Computed values

Ba2Sr2Pd (P4/mmm)
functional: r2SCAN
absorption cross section per unit volume of a small sphere in water from 400 to 700 nm: 44 μm²/μm³
absorption cross section per unit volume of a small sphere in water from 700 to 1350 nm: 8.5 μm²/μm³

Y2AuP2O (C2/m)
functional: r2SCAN
calculated energy gap including spin-orbit interaction: 0.00 eV